Calculated properties

- Ir2Si3 in P63/mmc: LDA volume of the conventional unit cell 150.2 Å³, number of atoms in the cell 10
- Li₂SScSe₃Y in Pm: PBEsol conventional cell volume 163.2 Å³, number of atoms in the cell 8
- AlCuNiTi in P6₃mc: LDA unit cell volume 103.3 Å³, number of formula units Z 2, volume per atom 12.92 Å³
- Cr₃Sn in P6₃/mmc: optB86b-vdW unit-cell volume 112.5 Å³, number of atoms in the cell 8
- B2 CoAl in Pm-3m: PBE unit cell volume 23.18 Å³, number of formula units Z 1
- Na2W2O7 in Fd-3m: r²SCAN unit cell volume (88 atoms) 1090 Å³, volume per atom 12.39 Å³
- GaAl4As2P3 in P1: PBEsol unit cell volume 213.4 Å³, number of atoms in the cell 10
- N₂Y₃ in R-3m: r2SCAN+rVV10 unit cell volume (hexagonal axes) 275.1 Å³, number of atoms in the cell 15
- CdPb₂SnTe₄ in R-3m: PBEsol unit cell volume (hexagonal axes) 747.6 Å³, number of formula units Z 3
- trigonal Te: PBE unit-cell volume 105.3 Å³, number of atoms in the cell 3
- Ba₂Ge₂O₇Zn in P-42₁m: rigid-ion Morse (force field) cell volume V 402.2 Å³, number of atoms in the cell 24
- CoCuPt in P4/nmm: optB88-vdW cell volume (6 atoms) 77.70 Å³
- pinchite (Cl₂Hg₅O₄): r²SCAN unit cell volume 846.1 Å³, number of formula units Z 4, volume per atom 19.23 Å³
- Ag₆Cs₄S₅ in P31m: r2SCAN+rVV10 cell volume (Z = 1) 486.1 Å³
- MgZn5STe3Se2 in Pm: r²SCAN unit cell volume 307.2 Å³, number of formula units Z 1
- AlInTe₂ in P4/mmm: OFR2 unit cell volume 107.6 Å³, number of atoms in the cell 4, volume per atom 26.90 Å³